orthorhombic SrLa3O4Se3 [#38]
functional: r2SCAN meta-GGA
electrons per atom (filled shells, Se 4p): 4.4
band centre from the Fermi level (filled shells, Se 4p): -2.01 eV

La2S2Se [Immm]
functional: DFT (PBEsol)
mean electron mass: 0.72 m_e

alpha-zinc pyrovanadate, hydrogen interstitial defect (H_i)
functional: r2SCAN with HSE06 band edges
emission width at 300 K (hole capture at charge 0): 0.63 eV

orthorhombic TiW4N6 [#20]
functional: r2SCAN meta-GGA
density: 12.46 g/cm³
energy above competing phases: 154 meV/atom
cohesive energy: 6.61 eV/atom

tetragonal Ti4RhGa3 [#123]
functional: r2SCAN meta-GGA
permittivity at 633 nm (ε1): -3.3
permittivity at 633 nm (ε2): 25

orthorhombic YSc4O [#63]
functional: r2SCAN meta-GGA
phonon-limited resistivity at 300 K along the best direction: 74.09 μΩ cm

monoclinic Mo2SbS2 (100) surface [#11], top layer S, then Mo
functional: r2SCAN meta-GGA
work function: 5.05 eV

rhombohedral Ga5PAs3Sb [#160]
functional: DFT (PBEsol)
lowest optical phonon at the zone centre (negative if imaginary): 37.66 cm⁻¹